First-principles data

At the r2SCAN+rVV10 level, K₃NaPo₂ (No. 72) shows a nearest neighbours (Na–Po) of 3.26 Å and a nearest neighbours (K–Po) of 3.46 Å.
According to r²SCAN, La₂NiGe₂ (No. 12) has a nearest neighbours (Ni–Ge) of 2.42 Å and a nearest neighbours (La–Ge) of 3.07 Å.